Simulation summary

Task: estimate the r2SCAN + SOC result for holes in GaInAg2Te2Se2 in C2, No. 5 (remark: The undoped crystal's own electrons and holes change the coefficient by 10 μV/K or more up to 10¹⁸ per cm³ at 600 K and up to 10¹⁹ at 900 K, and the second set's often at heavier doping and lower temperature too. Those values, of which some even have their sign reversed, hang on the gap, and on giving electrons and holes the same relaxation time. r2SCAN usually makes a gap too narrow. HSE06 gives these bands a gap of 0.99 eV).
Answer: peak τ-scaled power factor σS²/τ at 300 K 6.4 ×10¹⁰ W/(m K² s), peak τ-scaled power factor σS²/τ at 600 K 19 ×10¹⁰ W/(m K² s) and peak τ-scaled power factor σS²/τ at 900 K 32 ×10¹⁰ W/(m K² s)

Q: What does r2SCAN + SOC give for holes in Bi2Ba2O5 in P2_1/c, No. 14?
A: The maximum S²σ/τ at 300 K for abs(S) ≥ 100 μV/K is 9.1 ×10¹⁰ W/(m K² s).

Task: estimate the HSE06 + SOC result for holes in MgCaGeO4 olivine.
Answer: peak τ-scaled power factor σS²/τ at 300 K 12 ×10¹⁰ W/(m K² s) and peak τ-scaled power factor σS²/τ at 600 K 18 ×10¹⁰ W/(m K² s)

Q: What does HSE06 + SOC give for holes in AsTeSe2 in P1, No. 1?
A: The peak τ-scaled power factor σS²/τ at 300 K is 5.1 ×10¹⁰ W/(m K² s), the peak τ-scaled power factor σS²/τ at 600 K is 13 ×10¹⁰ W/(m K² s) and the peak τ-scaled power factor σS²/τ at 900 K is 19 ×10¹⁰ W/(m K² s).

Q: What does r2SCAN + SOC give for holes in BaS2C2N2 in C2/c, No. 15 (remark: The holes are so heavy that they may hop rather than move in bands, which the calculation assumes)?
A: The peak τ-scaled power factor σS²/τ at 300 K is 9.0 ×10¹⁰ W/(m K² s), the peak τ-scaled power factor σS²/τ at 600 K is 12 ×10¹⁰ W/(m K² s) and the peak τ-scaled power factor σS²/τ at 900 K is 13 ×10¹⁰ W/(m K² s).

Q: What does HSE06 + SOC give for electrons in Sr4CaO5 in I4/m?
A: The peak τ-scaled power factor σS²/τ at 300 K is 11 ×10¹⁰ W/(m K² s), the peak τ-scaled power factor σS²/τ at 600 K is 30 ×10¹⁰ W/(m K² s) and the peak τ-scaled power factor σS²/τ at 900 K is 51 ×10¹⁰ W/(m K² s).

Task: estimate the HSE06 + SOC result for holes in NaBa3TaO6 in R-3c (remark: The holes are so heavy that they may hop rather than move in bands, which the calculation assumes).
Answer: peak τ-scaled power factor σS²/τ at 300 K 14 ×10¹⁰ W/(m K² s), peak τ-scaled power factor σS²/τ at 600 K 15 ×10¹⁰ W/(m K² s) and peak τ-scaled power factor σS²/τ at 900 K 14 ×10¹⁰ W/(m K² s)

Task: estimate the HSE06 + SOC result for holes in Ti6Sr2O11N2 in Cm, No. 8 (remark: The holes are so heavy that they may hop rather than move in bands, which the calculation assumes).
Answer: peak τ-scaled power factor σS²/τ at 300 K 5.4 ×10¹⁰ W/(m K² s), peak τ-scaled power factor σS²/τ at 600 K 6.2 ×10¹⁰ W/(m K² s) and peak τ-scaled power factor σS²/τ at 900 K 7.5 ×10¹⁰ W/(m K² s)

Q: What does HSE06 + SOC give for holes in SrMgBiF in P4/nmm?
A: The maximum S²σ/τ at 300 K for abs(S) ≥ 100 μV/K is 5.5 ×10¹⁰ W/(m K² s) and the maximum S²σ/τ at 600 K for abs(S) ≥ 100 μV/K is 26 ×10¹⁰ W/(m K² s).

Q: What does r2SCAN + SOC give for holes in orthorhombic Mo3Al2O12?
A: The peak τ-scaled power factor σS²/τ at 300 K is 6.2 ×10¹⁰ W/(m K² s).

Task: estimate the HSE06 + SOC result for holes in MgB2C2 in Pnnm, No. 58.
Answer: maximum S²σ/τ at 300 K for abs(S) ≥ 100 μV/K 5.1 ×10¹⁰ W/(m K² s) and maximum S²σ/τ at 600 K for abs(S) ≥ 100 μV/K 26 ×10¹⁰ W/(m K² s)

Task: estimate the HSE06 + SOC result for electrons in CaSnTeO6 in P-31c.
Answer: peak τ-scaled power factor σS²/τ at 300 K 2.7 ×10¹⁰ W/(m K² s), peak τ-scaled power factor σS²/τ at 600 K 7.5 ×10¹⁰ W/(m K² s) and peak τ-scaled power factor σS²/τ at 900 K 14 ×10¹⁰ W/(m K² s)